compound	symmetry	theory	remark	magnetic moment per formula unit [μB]
Nb4GeC2	Cmcm	r²SCAN	-	0.00
Zr-Fe-Pd compound Zr2FePd	Fm-3m	r²SCAN	the magnetic order is undecided	0.65
Cs2NaAl3F12 (cesium sodium aluminum fluoride)	R-3m	r2SCAN+rVV10	-	0.00
Heusler Co2VGa	-	PBE	-	2.0
AgIn2AsS2	Cc	r2SCAN+rVV10	-	0.00
MnNbMoO6 (manganese niobium molybdenum oxide)	P4_2nm	r2SCAN+U	-	0.00
Y-Ni-Ga compound Y2Ni9Ga	Cmmm	r²SCAN	-	1.88
Cu3Mo2O8(OH)2	P-1	r2SCAN+U	-	3.00
LiLu2RuO6 (lithium lutetium ruthenium oxide)	P2_1/c	LAK	other calculations of this phase find no net moment	3.0
SnGeMo2O8	Imm2	SCAN	not the ground state	4.00
SnV3Ge4 (tin vanadium germanide)	P-43m	PBE+rVV10L	another spin order may be lower	2.87
EuAg2InS4 (europium silver indium sulfide)	I-42m	r²SCAN	-	6.65